Calculated properties

We ran HSE12s on BaIrO2 (Cmcm, #63) and found that its cell volume V (Z = 4) is 272.0 Å³.